DFT results

| Compound | Symmetry | Case | Method | CBM depth below vacuum [eV] |
|---|---|---|---|---|
| Ge5Te4Se | C2/m | (31-2) surface, ending in Ge5Te4Se over Ge5Te4Se, from the bulk band edges | r2SCAN+rVV10 | 3.9 |
| Cs$_{2}$Nb$_{3}$O$_{5}$Cl$_{7}$ | C2/c | (100) slab, top layer Cs, then 3 Cl, from the bulk band edges | HSE06 | 3.7 |
| ordered CuIn$_{0.5}$Al$_{0.5}$Se$_{0.5}$S$_{1.5}$ | P1 | (10$\bar{1}$) slab, top layer S, then In, S and Al, from the bulk band edges | r2SCAN | 4.3 |
| zirconium nitride fluoride (ZrNF) | P2$_{1}$/c | (11$\bar{1}$) slab, top layer F, then N, from the bulk band edges | r2SCAN | 3.0 |
| CaMn2As2 | P-3m1 | (11-21) surface, ending in Mn over As, from the bulk band edges | r2SCAN | 3.8 |
| Ca(NH3)2(BH4)2 | Pbcn | (100) surface, ending in 2 H (out of 3 H) over H, HB (out of NH2B), NH (out of NH2B), H, H (out of 3 H) and Ca, from the bulk band edges | r2SCAN+rVV10 | 1.1 |
| C$_{13}$H$_{9}$MnNO$_{5}$ | Imma | (110) slab, top layer H (out of C$_{2}$H$_{3}$), then O, H, C (out of 3 C), 2 C (out of C$_{2}$H$_{3}$) and C, from the bulk band edges | HSE06 | 3.1 |
| Ca$_{6}$ZrSe$_{8}$ | Fm$\bar{3}$m | (210) slab, top layer Se, then 2 Ca (out of Ca$_{4}$Se$_{2}$), Se, ZrSe$_{2}$ (out of Ca$_{2}$ZrSe$_{2}$) and Se, from the bulk band edges | HSE06 | 3.1 |
| KTeOF3 | P21 | (20-1) surface, ending in half a plane of F over K, Te, half a plane of F and O2F2, from the bulk band edges | HSE06 | 2.0 |
| SrHOBr | P6$_{3}$mc | (11$\bar{2}$0) slab, 8.3 Å thick | HISS | 1.5 |
| VO3 | C2/m | (100) surface, ending in O over O, from the bulk band edges | HSE06 | 6.0 |
| C$_{8}$H$_{4}$N$_{4}$O$_{2}$Pb | C222$_{1}$ | (111) slab, top layer H, then 2 N, from the bulk band edges | r2SCAN+rVV10 | 3.0 |